At the r²SCAN level, Ca₅CuAg₂ (space group Pbam) shows an ε1 at 633 nm of -12 and an imaginary permittivity ε″ at 633 nm of 7.7.
According to r²SCAN, CaMg₂Rh (space group Pnma) has an ε1 at 633 nm of -6.5 and an imaginary permittivity ε″ at 633 nm of 13.
At the r²SCAN level, CaRhGe₂ (space group Cmcm) shows an ε1 at 633 nm of -4.0 and an imaginary permittivity ε″ at 633 nm of 13.
At the r²SCAN level, ScAg₂Au₈ (space group C2/m) shows an ε1 at 633 nm of -14 and an imaginary permittivity ε″ at 633 nm of 16.
At the r²SCAN level, HfTiTa₂B₄ (space group Pmm2) shows an ε1 at 633 nm of 4.1 and an imaginary permittivity ε″ at 633 nm of 18.
At the r2SCAN+rVV10 level, CaBi2Cu2O4Se2 (space group I4/mmm) shows an ε1 at 633 nm of 3.5 and an imaginary permittivity ε″ at 633 nm of 1.3.
According to r²SCAN, CaPt2Sn (space group P63/mmc) has an ε1 at 633 nm of -4.7 and an imaginary permittivity ε″ at 633 nm of 11.
At the r²SCAN level, Sc₈CAs₃Te₄ (space group R-3m) shows an ε1 at 633 nm of 7.8 and an imaginary permittivity ε″ at 633 nm of 9.2.
According to r2SCAN+rVV10, NpTe (space group Pm-3m) has an ε1 at 633 nm of 7.4 and an imaginary permittivity ε″ at 633 nm of 7.1.
At the r²SCAN level, HfCu₉In₂ (space group R-3m) shows an ε1 at 633 nm of -13 and an imaginary permittivity ε″ at 633 nm of 18.
At the r²SCAN level, Mn₂Fe₂IrPtAl₂ (space group P-4m2) shows an ε1 at 633 nm of 6.8 and an imaginary permittivity ε″ at 633 nm of 25.
At the r²SCAN level, Zn14GaAl (space group P4/mmm) shows an ε1 at 633 nm of -35 and an imaginary permittivity ε″ at 633 nm of 4.4.
According to r²SCAN, ScPt₃Al₂ (space group P6₃/mmc) has an ε1 at 633 nm of 0.88 and an imaginary permittivity ε″ at 633 nm of 14.
At the r²SCAN level, Sc₄As₃Te (space group P6₃/mmc) shows an ε1 at 633 nm of 9.6 and an imaginary permittivity ε″ at 633 nm of 8.9.
According to r²SCAN, CaPtCuSi₂ (space group I-4m2) has an ε1 at 633 nm of -6.2 and an imaginary permittivity ε″ at 633 nm of 10.
At the r²SCAN level, Rh₃Zn (space group C2/m) shows an ε1 at 633 nm of -16 and an imaginary permittivity ε″ at 633 nm of 29.
At the r²SCAN level, Ti₃AuC (space group P2₁/m) shows an ε1 at 633 nm of 3.2 and an imaginary permittivity ε″ at 633 nm of 19.
At the r²SCAN level, Ba2PdTaO6 (space group Fm-3m) shows an ε1 at 633 nm of 4.0 and an imaginary permittivity ε″ at 633 nm of 0.63.
At the r²SCAN level, ZnGa₈Al₅ (space group I-4) shows an ε1 at 633 nm of -36 and an imaginary permittivity ε″ at 633 nm of 40.
According to r²SCAN, MgZr₃Cu₄ (space group I4/mmm) has an ε1 at 633 nm of 0.64 and an imaginary permittivity ε″ at 633 nm of 13.
According to r²SCAN, MgCu₂Ag (space group Pmmn) has an ε1 at 633 nm of -20 and an imaginary permittivity ε″ at 633 nm of 5.6.
At the r²SCAN level, Mg₆Ga₅Ge (space group Cmmm) shows an ε1 at 633 nm of -16 and an imaginary permittivity ε″ at 633 nm of 8.5.
According to r²SCAN, SrPd₁₁Si (space group C2/m) has an ε1 at 633 nm of -5.3 and an imaginary permittivity ε″ at 633 nm of 20.
At the r²SCAN level, Sr₂LaAl₂O₇ (space group I4/mmm) shows an ε1 at 633 nm of 1.5 and an imaginary permittivity ε″ at 633 nm of 0.77.
At the r²SCAN level, Sr₂Rh₃AuSn₄ (space group P-4m2) shows an ε1 at 633 nm of -6.3 and an imaginary permittivity ε″ at 633 nm of 12.
At the r²SCAN level, RhPd2Sn4 (space group R-3m) shows an ε1 at 633 nm of -1.2 and an imaginary permittivity ε″ at 633 nm of 21.
At the r2SCAN+rVV10 level, WMoTe₂S₂ (space group P-6m2) shows an ε1 at 633 nm of 14 and an imaginary permittivity ε″ at 633 nm of 13.
According to r²SCAN, Sc₃Se₂S (space group Immm) has an ε1 at 633 nm of -4.9 and an imaginary permittivity ε″ at 633 nm of 5.8.
At the r²SCAN level, CaMg₄ (space group Immm) shows an ε1 at 633 nm of -20 and an imaginary permittivity ε″ at 633 nm of 15.
According to r²SCAN, CeCm₄N₅ (space group R-3m) has an ε1 at 633 nm of 5.7 and an imaginary permittivity ε″ at 633 nm of 7.8.
At the r²SCAN level, Zr6Rh5Ir (space group Immm) shows an ε1 at 633 nm of -3.3 and an imaginary permittivity ε″ at 633 nm of 11.
According to r²SCAN, Y₂Rh₅SnSi₂ (space group P4/mbm) has an ε1 at 633 nm of 1.1 and an imaginary permittivity ε″ at 633 nm of 15.